First-principles data

## tetragonal Au4 Ge1 Si3 Sr2 [P4̄m2]
r²SCAN results
Fermi-level DOS including spin-orbit effects: 0.36 per eV per atom

## monoclinic Ag3 Cu3 Sn2 [P2₁/m], SL with (m, n) = (2, 2)
HSE06 results
calculated energy band gap: 0.00 eV

## La₂Sn₁.₈Zr₀.₂O₇ [Fd3̄m], randomly mixed alloy
r²SCAN results
enthalpy of mixing: 0.6 meV/atom
Ω (regular solution model): 0.036 eV per shared site
density: 6.67 g/cc
volume in excess of the Vegard's law prediction: 0.0 %

## orthorhombic Bi2 Ca1 O5 [Cmcm], free holes
HSE06 with spin–orbit coupling results
thermoelectric power (TEP) at room temperature with doping of 1e+19 per cubic centimetre: -2 uV/K